According to PBEsol+DMFT at 600 K, CoTe2O5 [P-421m, #113] (double counting: following, kelvin: 600) has a magnetic ions' share of the states at the poorer edge of the gap by DMFT, taken as 0 if there is no gap or a wide band sets it of 4 % and a mean lasting moment of the Co atoms by DMFT of 2.9 μB.
At the r2SCAN meta-GGA level, Ni2Y5Si7 [Amm2, #38] shows a volume of 19.5 Å³/atom.